Computed values

Task: estimate the DFT (PBE) result for rhombohedral ZnFe2O4 [R3m, rhombohedral].
Answer: unit cell volume (hexagonal axes, 42 atoms) 455.7 Å³

Task: estimate the r2SCAN+rVV10 result for In3AlSb4 [P-43m].
Answer: unit cell volume 265.5 Å³ and number of formula units Z 1

Task: estimate the r2SCAN meta-GGA result for orthorhombic KScNb2O6 [Amm2, orthorhombic].
Answer: unit cell volume (20 atoms) 259.0 Å³ and volume per atom 12.95 Å³

Q: What does r2SCAN meta-GGA give for cubic CuAuSn [F-43m, cubic]?
A: The unit cell volume (12 atoms) is 240.3 Å³.